Computed values

Compound; Space group; System; Theory; Result
Zn3Sn2O7; Cmc21; (110) surface, ending in O over Zn; r2SCAN; "position of filled surface states above the valence band edge 0.72 eV; mean in-plane tensile surface stress 0.5 N/m"
C₄H₂₀MnN₄O₁₈V₆; P1̄; (001)-oriented surface, terminated by O (out of V₂OH), with V, half a plane of O, O, OH, OH₂, CH, V₂H (out of V₂OH) and CNH beneath; r2SCAN+U+rVV10; "position of filled surface states above the valence band edge 0.34 eV; mean in-plane tensile surface stress 0.3 N/m"
Nb9O21(PO4); I-4; (120) surface, ending in O over O, O, O and O; r2SCAN; "position of filled surface states above the valence band edge 0.61 eV; energy separation of unfilled surface states below the conduction-band bottom 0.34 eV; mean in-plane tensile surface stress 1.0 N/m"
C₂H₆K₃O₈P; P1̄; (100)-oriented surface, terminated by half a plane of O, with H beneath; r2SCAN+rVV10; "position of filled surface states above the valence band edge 0.36 eV; mean in-plane tensile surface stress 0.6 N/m"
titanite-type CaGe2O5; C2/c; (110) surface, ending in O over CaGeO; r2SCAN; "position of filled surface states above the valence band edge 0.70 eV; mean in-plane tensile surface stress 2.1 N/m"
Ca2ScSbO6; P21/c; (010) surface, ending in 2 O over Ca; r2SCAN; "position of filled surface states above the valence band edge 0.70 eV; energy separation of unfilled surface states below the conduction-band bottom 0.98 eV; mean in-plane tensile surface stress 0.5 N/m"
C3H12NNaO8P2; P-1; (010) surface, ending in O over H; r2SCAN+rVV10; "position of filled surface states above the valence band edge 0.26 eV; mean in-plane tensile surface stress -0.2 N/m"